Computed values

When rhombohedral CaPtF6 (calcium hexafluoroplatinate) [R-3] is calculated with r²SCAN, the ab-plane hole mass is 12 mₑ and the hole effective mass along c is 7.5 mₑ.
We ran r²SCAN on GeSi3C4 [Pmn21] (temperature: 300) and found that its r2SCAN-BTE phonon thermal conductivity at room temperature, maximised over all directions is 206.96 W/m-K, its isotopically pure average lattice thermal conductivity at room temperature (r2SCAN, BTE) is 237.31 W/m-K, its r2SCAN BTE 4ph share of heat-carrying phonon scattering at room temperature is 1.0 %, its mean free path above which phonons carry half of the heat at room temperature (Boltzmann transport, r²SCAN) is 1015.4 nm, its lattice thermal conductivity along the a axis at room temperature from the Boltzmann transport equation with r2SCAN is 202.40 W/m-K and its κ_lat,b (300 K, BTE, r2SCAN) is 188.36 W/m-K.
We ran r2SCAN+rVV10 on monoclinic BiRhY2 [P21/m] and found that its real part of the dielectric function at 633 nm is 4.1 and its imaginary part of the relative permittivity at 633 nm is 18.
We ran r²SCAN on NbAgZn6 [P4/mmm] (remark: metallic, and in good metals electrons carry most of the heat) and found that its bulk-to-shear modulus ratio is 2.61, its P-wave velocity V_P is 4.60 km/s, its transverse wave speed c_T is 2.32 km/s, its average speed of sound is 2.60 km/s, its Debye temperature is 314 K and its minimum lattice thermal conductivity κ_min is 0.85 W/m-K.
We ran DD-RSH-CAM on Al on Cu's site in AgCuAl2S4 [I-42m] (remark: further charges may be stable) and found that its (0/2+) thermodynamic transition level above the valence band edge is 2.40 eV and its (0/2+) thermodynamic transition level below the conduction band edge is 0.89 eV.
When p-type carriers in triclinic PdK4P2S8 [P-1] is calculated with HSE06+SOC, the maximum S²σ/τ at room temperature is 7.9 ×10¹⁰ W/(m K² s), the maximum S²σ/τ at 600 K is 11 ×10¹⁰ W/(m K² s) and the maximum S²σ/τ at 900 K is 12 ×10¹⁰ W/(m K² s).
We ran r²SCAN on LaPd4Si2 [P42/mnm] (remark: metallic, and in good metals electrons carry most of the heat) and found that its bulk-to-shear modulus ratio is 2.90, its P-wave velocity V_P is 4.95 km/s, its transverse wave speed c_T is 2.41 km/s, its average speed of sound is 2.70 km/s, its Debye temperature is 313 K and its minimum lattice thermal conductivity κ_min is 0.82 W/m-K.
We ran r²SCAN on the (11-21) surface of FeCoAs [P-62m] (ending in 2 As over 2 Fe) and found that its vacuum work function is 4.86 eV.
We ran LDA on CoTe5 [Cmmm] (remark: doubtful: it includes the strain energy of another functional's geometry) and found that its formation energy is 0.11 eV/atom.
When monoclinic V2NpNa3Se6 [C2/m] is calculated with r²SCAN, the selenium 4p band centre (filled states only, Fermi level at zero) is -2.75 eV.
We ran r²SCAN on Mn3Pt [P63/mmc] (on the lattice of Mn3Pb) (remark: without LO-TO splitting) and found that its highest phonon wavenumber at q = 0 (without LO–TO splitting) is 199 cm⁻¹.
We ran r²SCAN on FePt [Pmma] and found that its interband imaginary permittivity ε″ at 3 eV is 16 and its interband imaginary permittivity ε″ at 5 eV is 7.3.
We ran PBEsol on HSE06 bands on CB electrons in hexagonal lanthanum oxide [P-3m1] (remark: The power factor isn't converged with the carriers' mesh of wavevectors) and found that its μ_drift (∥ a, 300 K) is 13 cm²/(V s) and its carrier drift mobility in the c direction at room temperature is 15 cm²/(V s).
When tetragonal In5AgCa2 [I4/mmm] is calculated with r²SCAN, the L* (CIELAB colour) is 93, the CIELAB a* is -1, the CIELAB yellow-blue coordinate b* is 1 and the C* (CIELAB color) is 1.
When monoclinic Hf2SbSe6 [C2/m] is calculated with r2SCAN+rVV10, the occupation n_5d per Hf atom is 2.6, the occupation n_5s per Sb atom is 1.7, the antimony 5s band centre (filled states only, Fermi level at zero) is -9.15 eV, the occupation n_5p per Sb atom is 2.5, the occupation n_4p per Se atom is 4.5 and the selenium 4p band centre (filled states only, Fermi level at zero) is -2.59 eV.
When a neutral Si-site vacancy (VSi) (next to 4 Si, 2 Ta and 2 Ti) in orthorhombic Ta2TiZrSi8 [Amm2] (36-atom simulation cell, with respect to the elemental phases) is calculated with HSE06 (remark: doubtful: it includes the strain energy of another functional's geometry), the defect formation enthalpy ΔH_f is 0.46 eV.
We ran r²SCAN on monoclinic GeRuTe [P21/c] and found that its shortest Ge–Ru distance is 2.47 angstrom and its shortest Ru–Te distance is 2.61 angstrom.
When Ga3AlP4 [I-42m] is calculated with r²SCAN, the hull distance is 3 meV/atom, the E_coh per atom is 3.78 eV/atom and the crystallographic density D_x is 3.67 g/cm³.
We ran r2SCAN with HSE06 band edges on substitutional Cl on the O site (ClO) in monoclinic AgZnPO4 (silver zinc phosphate) [P21/c] (crystallographic site 4e at (0.07, 0.12, 0.19), synthesis conditions most favoring the defect) and found that its formation energy (charge 0, Fermi level at VBM) is 3.77 eV and its formation energy (charge -1, Fermi level at VBM) is 6.14 eV.
We ran r²SCAN on Sc4Ru2CuAl [R-3m] and found that its interband imaginary permittivity ε″ at 0.5 eV is 53, its interband imaginary permittivity ε″ at 0.75 eV is 44, its interband imaginary permittivity ε″ at 1 eV is 30, its interband imaginary permittivity ε″ at 1.25 eV is 17, its interband imaginary permittivity ε″ at 1.5 eV is 14 and its interband imaginary permittivity ε″ at 2 eV is 13.
We ran BEEF-vdW on Rh3Al5 [P-6m2] and found that its formation energy is -0.59 eV/atom.
When the (-112) surface of AgBiFe2O6(O2) [P1] (ending in Bi over O, from the bulk band edges) is calculated with r²SCAN, the E_vac − E_VBM is 5.29 eV.
We ran PBEsol on the (001) surface of Pt4Cu5 [I4/mmm] (7.6 Å film) and found that its vacuum work function is 5.31 eV.
When monoclinic Ba5P5I3 [C2/m] is calculated with r2SCAN+rVV10, the real part of the dielectric function at 633 nm is 7.0 and the imaginary part of the relative permittivity at 633 nm is 1.6.
When LaMgSb2 [P4/nmm] is calculated with r2SCAN+rVV10, the unscreened Drude plasma energy is 3.62 eV, the minimum principal-axis bare plasma energy ħω_p,min is 2.28 eV, the lowest volume plasmon energy E_p is 13.82 eV, the absorptance averaged over the solar spectrum in the opaque limit is 53 %, the visible transmittance T_vis at a film thickness of 10 nm is 40 % and the spectral width of the hyperbolic regime is 0.00 eV.
We ran r²SCAN on tetragonal Cu3RuY4 [P4/mmm] and found that its shear modulus μ is 39.0 GPa, its tensile modulus is 101 GPa, its Poisson ratio is 0.30, its crystallographic density D_x is 6.56 g/cm³, its B is 82.6 GPa and its universal anisotropy factor A_U is 0.06.
We ran r2SCAN+DMFT at 600 K with U = 5.7 eV and a fixed double counting, paramagnetic on orthorhombic Cr3Hf3Si3H2 [Pmmn] (u: 5.7, double counting: fixed, bands: r2scan, kelvin: 600) and found that its paramagnetic DMFT band gap is 0.0 eV, its largest persistent on-site moment along one axis in the paramagnetic DMFT solution is 0.87 μ_B and its largest DMFT instantaneous local moment m_inst along the spin quantisation axis is 2.10 μ_B.
We ran r2SCAN+U on Fe2(SO4)3 [R-3] (at 300 K) and found that its cubic-to-harmonic force ratio in percent at classical thermal displacements is 14.
When Ca3RhIn [Fmmm] is calculated with r²SCAN, the partial DOS of Ca 3d states at E_F per eV and Ca atom is 0.38, the partial DOS of Rh 4d states at E_F per eV and Rh atom is 0.29, the partial DOS of In 5s states at E_F per eV and In atom is 0.045 and the partial DOS of In 5p states at E_F per eV and In atom is 0.90.
When tetragonal GaAg2CaGe [I4mm] is calculated with HSE06, the lowest optical phonon frequency at Γ (imaginary shown as negative) is 60.65 cm⁻¹.
When rhombohedral In7Te10 [R32] is calculated with CAM-B3LYP, the calculated electronic band gap is 4.33 eV.
When rhombohedral Hf7Ba2O16 [R-3] is calculated with r2SCAN shifted to the HSE06 gap, the n(0) is 2.03, the clamped-ion dielectric permittivity ε(∞) is 4.10, the refractive index at 589 nm is 2.06, the double refraction at long wavelengths is 0.042, the optical birefringence at 589 nm is 0.045 and the reciprocal dispersive power is 47.